Computed values

Q: What does r²SCAN+D3(BJ) give for InLiI4O12 (P-1)?
A: The conventional cell volume (Z = 1) is 268.4 Å³.